- Ba4Sc4AsP3 in I4mm: r²SCAN cell volume 784.9 Å³, number of formula units Z 2
- Sc8C3N in R-3m: r2SCAN+rVV10 unit-cell volume (hexagonal axes) 613.8 Å³, number of atoms in the cell 36
- manganese sulfide (Mn2S3) in R-3c: PBEsol unit cell volume (hexagonal axes) 435.1 Å³, number of formula units Z 6
- Ag2GeS3 in Cmc2_1: r2SCAN+rVV10 cell volume 526.6 Å³, number of atoms in the cell 24
- Rh2Si3Te3 in R-3: r2SCAN+rVV10 cell volume V (hexagonal axes, 96 atoms) 2049 Å³
- SrPdP in P-6m2: mBEEF unit-cell volume (3 atoms) 66.55 Å³
- Nb5B8F2 in P-3m1: r²SCAN unit cell volume 152.2 Å³, number of formula units Z 1, volume per atom 10.15 Å³
- lead zirconium titanium oxide (Pb2ZrTiO6) in P4mm: LDA unit cell volume (10 atoms) 130.2 Å³
- ZB GaAs: PET-OMAD-S (machine-learned potential) cell volume 181.7 Å³, number of formula units Z 4, volume per atom 22.72 Å³
- tungsten beryllium boride (WBeB4) in P6/mmm: r²SCAN unit cell volume 48.24 Å³, number of formula units Z 1
- yttrium nickel selenide (Y3NiSe2) in Immm: r²SCAN cell volume V (Z = 2) 284.6 Å³
- Na2H(OH) in P21/m: r2SCAN+rVV10 conventional cell volume (Z = 2) 115.0 Å³
- intermetallic CsSrBi in P4/nmm: PBE unit cell volume 308.3 Å³, number of formula units Z 2, volume per atom 51.39 Å³
- intermetallic NaMgNdHg in F-43m: r²SCAN (remark: not the ground state) unit cell volume 443.0 Å³, number of atoms in the cell 16, volume per atom 27.69 Å³
- intermetallic TaNbMo14 in Cmmm: r²SCAN unit cell volume 510.7 Å³, number of atoms in the cell 32
- plutonium sulfide (PuS3) in P2_1/m: r2SCAN+rVV10 conventional cell volume 187.9 Å³, number of atoms in the cell 8
- bcc Si in Im-3m: PBEsol conventional cell volume 28.58 Å³, number of atoms in the cell 2
- mercury gallium chloride (HgGaCl4) in P-1: PET-MAD-S 1.6+D3(BJ) (machine-learned potential) unit cell volume 322.5 Å³, number of atoms in the cell 12
- copper aluminum tin selenide (CuAlSnSe4) in I-4: r²SCAN unit cell volume 352.2 Å³, number of formula units Z 2
- vanadium oxide (V2O5) in R-3m: r²SCAN unit cell volume (hexagonal axes) 328.2 Å³, number of atoms in the cell 21, volume per atom 15.63 Å³
- Pt3Rh3Al2 in Pmmm: HSE06 volume of the unit cell (8 atoms) 112.3 Å³
- PbGe5Se6 in P-62m: HSE06 cell volume V 285.5 Å³, number of atoms in the cell 12
- Zr36Ni11N12Po in Pmm2: r²SCAN unit cell volume 985.2 Å³, number of atoms in the cell 60
- Ru4GeSi in P4/mmm: r2SCAN-L volume of the unit cell (6 atoms) 91.96 Å³
- TlGaSeTe in Cm: PET-OMat-S (machine-learned potential) unit-cell volume 773.6 Å³, number of atoms in the cell 24, volume per atom 32.23 Å³
- magnesium zinc oxide (MgZn4O5) in I-4m2: MACE-MPA-0 (machine-learned potential) unit cell volume 247.6 Å³, number of formula units Z 2, volume per atom 12.38 Å³
- MnRu3Si4 in R3: r²SCAN unit cell volume (hexagonal axes, 96 atoms) 1236 Å³
- yttrium fluoride (YF3) in P6_3cm: r2SCAN0 volume of the conventional unit cell 271.2 Å³, number of formula units Z 6
- MgAlSbTe in R3m: r2SCAN+rVV10 cell volume (hexagonal axes, Z = 3) 374.2 Å³, volume per atom 31.18 Å³
- sodium protactinium tin telluride (Na2PaSnTe4) in P2/m: r2SCAN+rVV10 unit cell volume (8 atoms) 257.1 Å³
- K2As2SnS6 in P-3: PET-OMat-S (machine-learned potential) unit cell volume (Z = 1) 294.5 Å³, volume per atom 26.77 Å³
- mercury magnesium sulfide (Hg3MgS4) in Amm2: PBEsol cell volume (16 atoms) 395.1 Å³